r2SCAN+rVV10 predicts that 3R-MoS2 has a vibrational contribution to the entropy at 50 K of 3.3 J/(mol K), a vibrational contribution to the entropy at 100 K of 12.9 J/(mol K), a vibrational contribution to the entropy at 200 K of 39.0 J/(mol K), a vibrational contribution to the entropy at 298 K of 62.1 J/(mol K), a vibrational contribution to the entropy at 600 K of 109.5 J/(mol K) and a vibrational contribution to the entropy at 1000 K of 146.4 J/(mol K). When MoS2 (P63/mmc) is measured, the standard entropy is 15.1 cal/(mol K) (298 K).
r2SCAN+rVV10 gives BaSnBi (Cmcm) an E above hull of 57 meV per atom, an E_coh per atom of 3.46 eV atom⁻¹, a N(EF) of 0.37 per eV per atom, a bare linear specific-heat coefficient γb of 2.58 mJ/(mol K²), a ρ of 7.30 g/cc and a formation energy per atom including spin-orbit coupling of -0.723 eV atom⁻¹.
PBEsol+DMFT predicts that monoclinic Zr4HfCrN6 (C2/m) has an electronic specific heat coefficient Cel/T of 36.44 mJ/(mol K²).
r²SCAN gives tetragonal SrMgZn3 (P4_2/mmc) an E above hull of 35 meV per atom, an E_coh per atom of 1.77 eV atom⁻¹, a N(EF) of 0.56 per eV per atom, a bare linear specific-heat coefficient γb of 6.60 mJ/(mol K²) and a ρ of 4.69 g/cc.
r2SCAN+rVV10 predicts that orthorhombic CsAgCmSe3 (Cmcm) has an E above hull of 58 meV per atom, an E_coh per atom of 3.99 eV atom⁻¹, a N(EF) of 0.57 per eV per atom, a bare linear specific-heat coefficient γb of 1.61 ×10⁻⁴ k_B/K per atom, a ρ of 6.64 g/cc and a M_tot of 6.01 μB per formula unit.
r²SCAN gives tetragonal TiIn3 (I4/mmm) an E above hull of 91 meV per atom, an E_coh per atom of 3.10 eV atom⁻¹, a N(EF) of 0.45 per eV per atom, a bare linear specific-heat coefficient γb of 4.20 mJ/(mol K²) and a ρ of 7.75 g/cc.
r²SCAN predicts that orthorhombic LaPtAlGe (Cmcm) has an E above hull of 0.0 meV per atom, an E_coh per atom of 5.40 eV atom⁻¹, a N(EF) of 0.58 per eV per atom, a bare linear specific-heat coefficient γb of 5.44 mJ/(mol K²), a ρ of 8.53 g/cc and a formation energy per atom including spin-orbit coupling of -1.125 eV atom⁻¹.
r2SCAN+rVV10 predicts that rock-salt LaAs (Fm-3m) has a vibrational contribution to the entropy at 50 K of 9.0 J/(mol K), a vibrational contribution to the entropy at 100 K of 29.6 J/(mol K), a vibrational contribution to the entropy at 200 K of 59.6 J/(mol K), a vibrational contribution to the entropy at 298 K of 78.4 J/(mol K), a vibrational contribution to the entropy at 600 K of 112.8 J/(mol K) and a vibrational contribution to the entropy at 1000 K of 138.2 J/(mol K).
r²SCAN predicts that monoclinic HfPd8Ga2 (C2/m) has an E above hull of 77 meV per atom, an E_coh per atom of 4.69 eV atom⁻¹, a N(EF) of 0.43 per eV per atom, a bare linear specific-heat coefficient γb of 11.2 mJ/(mol K²), a ρ of 11.59 g/cc and a formation energy per atom including spin-orbit coupling of -0.610 eV atom⁻¹.
r²SCAN gives tetragonal Ag2MgAsS4 (I-4) an E above hull of 124 meV per atom, an E_coh per atom of 3.18 eV atom⁻¹, a N(EF) of 0.35 per eV per atom, a bare linear specific-heat coefficient γb of 6.56 mJ/(mol K²) and a ρ of 3.97 g/cc.
r2SCAN+U predicts that tetragonal SrEuMnO4 (I4mm) has an E above hull of 0.0 meV per atom, a N(EF) of 0.76 per eV per atom, a bare linear specific-heat coefficient γb of 12.53 mJ/(mol K²) and a ρ of 6.58 g/cc.
self-consistent phonons (a learned potential corrected by r2SCAN, on DFT's structure as the potential relaxed it when warm) predicts that orthorhombic TiSn2 (Fddd) (temperature: 300) has a vibrational entropy at 300 K from SCPH with an r2SCAN-corrected machine-learning potential of 118.5 J/(mol K), a minimum T with no imaginary phonon modes (SCPH + r²SCAN-corrected MLIP) of 0.0 K and a degree of anharmonicity σ at 300 K from SCPH with a machine-learned potential corrected to r2SCAN, neglecting zero-point vibrations of 0.21.